Computed values

Task: estimate the r²SCAN+U result for Li₁₁Co₂O₈ in Pmm2.
Answer: volume 9.2 Å³ per atom

Task: estimate the MACE-MPA-0+D3(BJ) (machine-learned potential) result for SbSeBr in P6₃mc.
Answer: volume 30.6 Å³ per atom

Q: What does MACE-MPA-0 (machine-learned potential) give for Sn₇Si₂C₃ in Cm?
A: The volume is 22.5 Å³ per atom.

Q: What does HSE06+D3 give for In₆TeSe₂S₃ in P3m1?
A: The volume is 29.5 Å³ per atom.

Q: What does r2SCAN give for Ca₈Zn₂P in C2/m?
A: The volume is 34.5 Å³ per atom.

Q: What does r2SCAN give for HfMo5Ge2 in P-4m2?
A: The volume is 15.6 Å³ per atom.

Task: estimate the r²SCAN+rVV10 result for Ra2P7I in P21/m.
Answer: volume 28.0 Å³ per atom

Q: What does r2SCAN give for AgPb₂IrO₆ in R3?
A: The volume is 14.2 Å³ per atom.

Q: What does r2SCAN give for MgCr₂Al₁₀ in Cmcm?
A: The volume is 16.3 Å³ per atom.

Q: What does r2SCAN give for ScIr₄Sn₆ in I4̄2m?
A: The volume is 21.1 Å³ per atom.

Q: What does HSE06 give for Pt₃Mn₄ in R3 (P = 5 GPa) (remark: not the ground state; doubtful)?
A: The volume is 15.4 Å³ per atom.

Q: What does r2SCAN give for MgAg₅Ga₂ in I4/mmm?
A: The volume is 17.1 Å³ per atom.

Q: What does r2SCAN give for Mg₂TiIr₂ in I4/mmm?
A: The volume is 15.9 Å³ per atom.

Q: What does SevenNet-l3i5 (machine-learned potential) give for Ta₂NbB₄ in Immm?
A: The volume is 10.5 Å³ per atom.

Task: estimate the PBEsol result for Fe4CoIn5 in P4/mmm (remark: doubtful).
Answer: volume 15.2 Å³ per atom

Q: What does r²SCAN+rVV10 give for Ca3RhBi3 in C2/m?
A: The volume is 28.0 Å³ per atom.